Computed values

At the r2SCAN+rVV10 level, ordered In0.75Al0.25P (P-43m) shows a unit cell volume (8 atoms) of 192.5 Å³.

At the r2SCAN meta-GGA level, V7O5 (I4/mmm) shows a unit cell volume (24 atoms) of 249.1 Å³.

At the PET-OMat-S (machine-learned potential) level, Cd5S4Se (Cm) shows a unit cell volume of 537.1 Å³, a number of formula units Z of 2 and a volume per atom of 26.86 Å³.

At the r2SCAN meta-GGA level, Lu7Y8CuO16(O2)8 (P1) shows a unit cell volume of 600.0 Å³, a number of atoms in the cell of 48 and a volume per atom of 12.50 Å³.

At the DFT-LDA level, In2SnSe (I-42d) shows a unit cell volume of 513.5 Å³, a number of formula units Z of 4 and a volume per atom of 32.09 Å³.

At the DFT (PBEsol) level, Zn5Se4Te (I-4m2) shows a unit cell volume of 469.4 Å³, a number of formula units Z of 2 and a volume per atom of 23.47 Å³.

At the rev-vdW-DF2 level, Sn2InN (R-3m) shows a unit cell volume (hexagonal axes) of 252.0 Å³, a number of formula units Z of 3 and a volume per atom of 21.00 Å³.

At the HSE06 hybrid DFT level, Sc5HfN5 (C2/m) shows a unit cell volume (Z = 2) of 273.6 Å³.

At the DFT (PBEsol) level, NbW2Mo5 (I4/mmm) shows a unit cell volume of 250.0 Å³ and a number of atoms in the cell of 16.

According to r2SCAN meta-GGA, NiRuCu3 (Imm2) has a unit cell volume of 117.4 Å³ and a number of atoms in the cell of 10.

According to r2SCAN meta-GGA, BaMgBeTe3 (Cmcm) has a unit cell volume (Z = 4) of 717.6 Å³.

According to CHGNet 0.3.0 (machine-learned potential), TaGe2 (C2/m) (remark: doubtful: it relaxed to a cell whose proportions differ from the given one's by over 8%) has a unit cell volume (12 atoms) of 217.4 Å³.

At the rVV10 level, Sn2P2Se6 (P2_1/c) shows a unit cell volume (Z = 2) of 533.2 Å³.

At the MACE-MPA-0 (machine-learned potential) level, Ti2InAl (I-4m2) shows a unit cell volume of 141.8 Å³ and a number of formula units Z of 2.

According to r2SCAN meta-GGA, MoNi3Ag4 (R3m) (remark: doubtful) has a unit cell volume (hexagonal axes) of 350.0 Å³ and a number of atoms in the cell of 24.

At the DFT-LDA level, In2SnS (I-42d) shows a unit cell volume of 473.0 Å³, a number of formula units Z of 4 and a volume per atom of 29.56 Å³.

At the OFR2 level, LaTiPt2Zn (I-4m2) shows a unit cell volume of 194.1 Å³, a number of formula units Z of 2 and a volume per atom of 19.41 Å³.

At the r2SCAN meta-GGA level, Ca2WAl (Pmma) shows a unit cell volume (80 atoms) of 2335 Å³.

At the r2SCAN+rVV10 level, BaHS(BH4) (Cm) shows a unit cell volume of 214.1 Å³ and a number of formula units Z of 2.

According to DFT (PBEsol), wurtzite ZnTe has a unit cell volume of 111.7 Å³, a number of formula units Z of 2 and a volume per atom of 27.91 Å³.

According to DFT (PBEsol), Ti2TaCo3 (P4/mmm) has a unit cell volume of 77.43 Å³, a number of atoms in the cell of 6 and a volume per atom of 12.90 Å³.

At the rVV10 level, InB2Sb3 (Fmm2) shows a unit cell volume (24 atoms) of 644.1 Å³.

According to DFT (PBEsol), Cu2VGaO4 (P-6m2) has a unit cell volume (16 atoms) of 172.6 Å³.

At the r2SCAN meta-GGA level, Ag2HgSiS4 (Pmn2_1) shows a unit cell volume (Z = 2) of 357.8 Å³.